DFT results

| compound | symmetry | functional | net magnetic moment [μB per formula unit] |
|---|---|---|---|
| Sr2LuPaO6 | P21/c, No. 14 | DFT (r2SCAN) | 0.00 |